First-principles data

formula	space group	functional	remark	result
hexagonal LaSb	P$\bar{6}$m2, No. 187	DFT-r2SCAN	-	magnetic moment 0.00 μB per formula unit
tetragonal Cs$_{4}$BaP	P4/nmm, No. 129	DFT-r2SCAN	the magnetic order is undecided	total magnetic moment per formula unit 0.46 μB
PbTm2Se4	Pnma	r2SCAN+rVV10	4f moments left out	magnetic moment per formula unit 0.00 μB
monoclinic VH$_{4}$O$_{2}$Cl$_{2}$	C2/m, No. 12	RS-DDH	not the ground state	total magnetic moment 3.00 μB per formula unit
monoclinic Mn$_{2}$CrO$_{4}$	C2/c, No. 15	vdW-DF-cx	other calculations of this phase find no net moment	total spin moment 1.99 μB per formula unit
orthorhombic VFeP	Pnma, No. 62	DFT-r2SCAN	-	net magnetic moment 0.00 μB/formula unit
orthorhombic Al$_{3}$AsSe$_{3}$	Cmc2$_{1}$, No. 36	r2SCAN+rVV10	-	total magnetic moment 0.00 μB per formula unit
LaCrO3 (lanthanum chromite)	#62	DFT-r2SCAN	-	net moment 0.00 μB/formula unit
monoclinic BaCaN$_{4}$	C2, No. 5	DFT-r2SCAN	-	total magnetic moment 0.00 μB/formula unit
rhombohedral Ti$_{3}$NbH$_{6}$	R$\bar{3}$m, No. 166	DFT-PBE	-	total spin moment 0.54 μB/formula unit
monoclinic Cs$_{24}$Pr$_{7}$TiO$_{24}$	Cm, No. 8	r2SCAN0	4f moments left out; the magnetic order is undecided	total spin moment 1.00 μB per formula unit
tetragonal TiTaF$_{7}$	I4/mmm, No. 139	r2SCAN+U+rVV10	-	total magnetic moment 0.00 μB per formula unit
Mn2Ni5Si	Pbam	vdW-DF2	-	total magnetic moment 9.24 μB per formula unit
monoclinic Ag$_{2}$AlBO$_{4}$	Pc, No. 7	DFT-r2SCAN	-	total magnetic moment 0.00 μB per formula unit
monoclinic Ag$_{3}$TcBr$_{7}$	Cm, No. 8	r2SCAN+rVV10	-	total spin moment per formula unit 0.00 μB
Mn5FePt2Ni8	P-1	MS0	another spin order may be lower	total magnetic moment 26.76 μB per formula unit
orthorhombic Cr$_{2}$MoO$_{9}$	Cmmm, No. 65	DFT (LDA)	-	total spin moment 0.00 μB per formula unit
monoclinic WRuPt$_{4}$	C2/m, No. 12	DFT-r2SCAN	-	total moment μ$_{tot}$ 0.79 μB per formula unit
monoclinic Mn$_{5}$VO$_{8}$	C2/m, No. 12	r2SCAN+U	the magnetic order is undecided	net magnetic moment 2.00 μB per formula unit
half-Heusler TiCoSn	-	vdW-DF2	-	net moment 0.84 μB/formula unit
trigonal Fe$_{9}$Al$_{3}$O$_{2}$	P$\bar{3}$m1, No. 164	DFT-HSE06	another spin order may be lower	magnetic moment per formula unit 22.16 μB
tetragonal FrFe$_{2}$F$_{6}$	I4$_{1}$/amd, No. 141	r2SCAN+U	-	magnetic moment per formula unit 0.00 μB
orthorhombic V$_{2}$O$_{3}$	Ibca, No. 73	r2SCANh	-	total magnetic moment per formula unit 2.0 μB
orthorhombic Mn$_{5}$ZrSi$_{8}$O$_{24}$	C222, No. 21	r2SCAN+U+rVV10	the magnetic order is undecided	total moment μ$_{tot}$ 0.00 μB per formula unit
tetragonal TbNb$_{2}$Al$_{4}$	I4/mmm, No. 139	DFT-r2SCAN	4f moments left out	total moment μ$_{tot}$ 0.00 μB per formula unit
hexagonal Mg$_{2}$Ti$_{2}$AlB$_{10}$	P6/mmm, No. 191	DFT-r2SCAN	-	total spin moment 0.00 μB per formula unit
LaAs2	P21/c	DFT-r2SCAN	-	net magnetic moment 0.00 μB/formula unit
spinel MnRh$_{2}$O$_{4}$	-	r2SCAN+U	-	magnetic moment 0.00 μB per formula unit
cubic Pt$_{2}$CuZn	Fm$\bar{3}$m, No. 225	DFT-r2SCAN	-	total spin moment 0.00 μB per formula unit
K4Ti3Cl10	P21/c	r2SCAN+U	-	magnetic moment 0.00 μB per formula unit
LaIrP	P213	DFT-r2SCAN	-	total magnetic moment 0.00 μB per formula unit
orthorhombic Tl$_{5}$MnCl$_{8}$	Cmmm, No. 65	r2SCAN+U+rVV10	-	net magnetic moment 0.00 μB per formula unit